According to r2SCAN+rVV10 with HSE06 band edges, the V_Tc defect in Tc3Se4I (P21/c) (Wyck. 4e, frac. coords [0.04, 0.06, 0.66]) (remark: further charges may be stable) has a no-phonon line energy for hole trapping by the defect in charge state -1 of 0.81 eV, a reorganization energy for hole capture by the q = -1 defect of 0.09 eV, an average phonon energy for hole capture in charge state -1 of 24 meV, a lower-bound estimate of the Huang–Rhys parameter S for hole trapping in charge state -1 of 3.9, a classical activation barrier to radiationless hole capture at a centre of charge -1 of 1.39 eV and an emission peak energy for radiative hole capture in charge state -1 of 0.71 eV. At the r2SCAN+U level, GaInNi2O5 (C2/m) shows a mass density of 6.42 g/cm^3 and an E_compound − E_competing phases of 48 meV/atom. According to r²SCAN, Ca2Al3Si (R-3m) has a calcium electric field gradient (Vzz) of -0.82 ×10²¹ V/m², a ηQ(Ca) of 0.00, a Ca quadrupolar coupling constant CQ (absolute value) of 0.807 MHz, a maximum calcium nuclear quadrupole resonance (NQR) frequency of 0.173 MHz, an aluminum electric field gradient (Vzz) of 1.64 ×10²¹ V/m² and a ηQ(Al) of 0.49. According to HSE, PtTa (Cmcm) has a density of states N(E) averaged over approximately EF ± 0.2 eV of 0.508 states/eV per atom, a ⟨vF⟩ of 4.300 10⁵ m/s, a GH of 77.45 GPa, a Hill-averaged Young's modulus of 211.1 GPa, a Hill-averaged Poisson ratio of 0.362 and a longitudinal sound velocity vl (polycrystalline) of 4.361 km/s. According to r2SCAN shifted to the HSE06 gap, TiZr3Sr4O12 (P-1) has a zero-frequency electronic refractive index of 2.03, an ε∞ of 4.14, an index of refraction at 589 nm of 2.08, a long-wavelength refractive-index anisotropy of 0.015, a Δn(589 nm) of 0.016 and an Abbe number of 31. According to r²SCAN, Yb2O2CN2 (P-3m1) has a theoretical bandgap energy of 0.40 eV. At the HSE06+SOC level, Bi3AsTe3 (P21/m) shows an intrinsic electrical conductivity divided by the relaxation time at 300 K of 5.5 ×10¹⁸ per Ω m s, an intrinsic electrical conductivity divided by the relaxation time at 600 K of 12 ×10¹⁸ per Ω m s and an intrinsic electrical conductivity divided by the relaxation time at 900 K of 21 ×10¹⁸ per Ω m s. According to r²SCAN, SnFe2Sb2 (C2/c) has an average Bader volume per Fe atom of 13.6 Å^3, an average Bader volume per Sn atom of 24.4 Å^3 and an average Bader volume per Sb atom of 26.7 Å^3. According to r2SCAN+rVV10, AgTmCaTe3 (P21/m) (remark: 4f levels left out) has an E above hull of 5 meV/atom, a mass density of 6.66 g/cm^3 and a formation energy with SOC of -1.326 eV atom⁻¹. According to r2SCAN with HSE06 band edges, the V_Sn defect in WSnCu6Se8 (F-43m) has a no-phonon line energy for hole trapping by the defect in charge state +1 of 0.54 eV, a reorganization energy for hole capture by the q = +1 defect of 0.16 eV, an average phonon energy for hole capture in charge state +1 of 15 meV, a lower-bound estimate of the Huang–Rhys parameter S for hole trapping in charge state +1 of 10.2, a classical activation barrier to radiationless hole capture at a centre of charge +1 of 0.24 eV and an emission peak energy for radiative hole capture in charge state +1 of 0.38 eV. According to r2SCAN with HSE06 band edges, YAu on InAlP2(001) (remark: this method failed its lab check) has an n-SBH of 1.14 eV and a p-SBH of 1.09 eV. According to r²SCAN, ordered Mg2Ge0.5Si0.5 (P4/mmm) has a phonon contribution to the Helmholtz free energy (T = 50 K) of 40 meV/atom, a phonon contribution to the Helmholtz free energy (T = 100 K) of 38 meV/atom, a phonon contribution to the Helmholtz free energy (T = 200 K) of 24 meV/atom, a phonon contribution to the Helmholtz free energy (T = 298 K) of 1 meV/atom, a phonon contribution to the Helmholtz free energy (T = 600 K) of -112 meV/atom and a phonon contribution to the Helmholtz free energy (T = 1000 K) of -320 meV/atom. According to r2SCAN+rVV10 with HSE06 band edges, a film of SnO (001) [P4/nmm] on Ba2SnO4 (001) [I4/mmm] has a hole barrier from SnO into Ba2SnO4 of 0.89 eV and an electron barrier from Ba2SnO4 into SnO of -3.29 eV. At the HSEsol level, CSe2 (carbon diselenide) (P42/mnm) (+2.25% shear deformation between [110] and [001]) shows a theoretical minimum vertical band gap of 3.208 eV. At the r2SCAN+U level, Mo4Fe4MnMg3O16 (C2/m) shows a magnetisation with non-collinear order allowed of 0.33 T and a net magnetisation per magnetic atom with non-collinear spins allowed of 0.99 μB. According to perturbation theory (r2SCAN), Ba2CuBi (Fm-3m) (temperature: 300, bands: hse06, carriers: electrons, doping: 19) has an electronic dielectric constant supplied to AMSET of 22.7. At the MACE-MPA-0 (machine-learned potential) level, NiTaHf2Si4 (Pmm2) shows a formation enthalpy of -0.37 eV atom⁻¹. According to r²SCAN, CoFeTiHf (F-43m) has a magnetic moment of 0.27 μ_B/atom. According to HSE, the (110) surface of Sn (Pa-3) (8.5 Å film) has a density of states N(E) averaged over approximately EF ± 0.2 eV of 0.447 states/eV per atom. At the r2SCAN+rVV10 shifted to the HSE06 gap level, Cs3GaTe3 (C2/m) shows a theoretical E_onset − Eg of 0.36 eV, an energy at which direct absorption first reaches 10 per micrometre of 3.24 eV, a direct-transition absorption coefficient α(589 nm) of 0.00 per μm and an ideal PCE at 0.5 μm absorber thickness (direct transitions only) of 7.1 %. At the r²SCAN level, In2Mg6N (P4/mmm) shows a resistivity–mean free path product along the worst axis of 16.9 ×10⁻¹⁶ Ω m². At the r²SCAN level, Ag6RuCl12 (R-3) shows a mean local plus induced spin moment per Ru atom of 1.99 μB. At the HSE level, Ca2Sr2SiGe (Imma) ((001) in-plane biaxial strain of +3%, no out-of-plane cell relaxation) shows a theoretical bandgap energy of 0.97 eV. At the rev-vdW-DF2 level, Al2Au2Zn2Sr (R-3m) shows an average volume per atom of 20.8 Å³ per atom.